First-principles data

- Sc3 Te4 [R3m]: r²SCAN+rVV10 mean Sc Bader volume 12.1 Å3, mean Te Bader volume 41.2 Å3
- Hf1 Ir1 Si2 [Pmn2$_1$]: GGA-PBEsol mean density of states in a window of roughly ±0.2 eV centred on E$_F$ 0.400 states/eV per atom, arithmetic mean of the Voigt and Reuss shear moduli 56.04 GPa, VRH Young's modulus 152.8 GPa, ν$_{VRH}$ 0.363, longitudinal wave velocity of the polycrystalline aggregate 4.696 km/s, aggregate shear-wave velocity V$_S$ 2.175 km/s
- C$_{36}$H$_{16}$N$_4$O$_2$ [P-1]: r²SCAN+rVV10 dE_g/dP -65.3 meV/GPa, theoretical bandgap volume deformation potential α$_V$ 0.94 eV, theoretical volume deformation potential of the minimum direct band gap 0.80 eV, bulk modulus 14.4 GPa
- Ba1 Cl8 H2 Pd1 [P-1]: r²SCAN+rVV10 theoretical VBM–CBM gap 1.48 eV
- Pd3 Ti1 [I4/mmm]: HISS theoretical VBM–CBM gap 0.00 eV
- PdGeO4 [C2/m], Cl on O's site, site 4i at 0.11 0 0.38: HSE (remark: further charges may be stable) (+/0) thermodynamic transition level above the valence band edge 2.17 eV, (+/0) thermodynamic transition level below the conduction band edge 0.94 eV
- Al1 B2 Ga1 N4 [Amm2]: OFR2 ΔH$_f$ -0.91 eV atom⁻¹
- Al2 B8 Ba4 Br3 Na1 O18 [P4$_2$nm]: r²SCAN electron band mass 0.57 m_e
- Al1 Gd1 Mg1 N4 Si1 (100) [I-4]: r²SCAN surface formation energy 2.56 J/m^2
- Sb2 Sn2 Te5 [P-3m1], electron transport: HSE06 + spin-orbit coupling thermoelectric power (TEP) at 600 K with doping of 1e+18 per cubic centimetre 101 μV K⁻¹, thermoelectric power (TEP) at 600 K with doping of 1e+19 per cubic centimetre -178 μV K⁻¹, thermoelectric power (TEP) at 600 K with doping of 1e+20 per cubic centimetre -116 μV K⁻¹
- Ag3 Ge1 S2 Se2 [C2]: r²SCAN root-mean-square displacement of Ag along one axis at 0 K 0.055 angstrom, root-mean-square displacement of Ge along one axis at 0 K 0.045 angstrom, root-mean-square displacement of Se along one axis at 0 K 0.048 angstrom, root-mean-square displacement of S along one axis at 0 K 0.057 angstrom
- Au3 In4 La2 Zn1 [P-4m2]: r²SCAN dip position in the reflection spectrum 410 nm, reflectivity at the dip wavelength 45 %
- Br6 Li1 Mo1 [C2/m]: r²SCAN+U+rVV10 Li-site V$_{zz}$ 0.163 ×10²¹ V/m², EFG asymmetry parameter η at the Li site 0.05, Li quadrupolar coupling magnitude 0.158 MHz, highest NQR transition frequency for Li 0.079 MHz, Mo-site V$_{zz}$ 10.2 ×10²¹ V/m², EFG asymmetry parameter η at the Mo site 0.06
- Sr$_2$LuRuO$_6$ double perovskite: r²SCAN volume magnetization μ$_{0M}$ 0.00 T, energy by which FM order is favored over the best competing order -39 meV per magnetic atom
- Lu1 Ni6 Se8 [Fm-3m]: PET-OMat-S (machine-learned potential) average volume per atom 24.3 Å^3/atom
- Mo5 Nb6 Pd1 [Immm]: r²SCAN L* value 84, a* 2, b* (CIELAB color) 6, CIELAB chroma C* 6